DFT results

Compound  Symmetry  Method  Calculated band gap [eV]
Y8Ge3CTe4  R-3m  HSE  0.00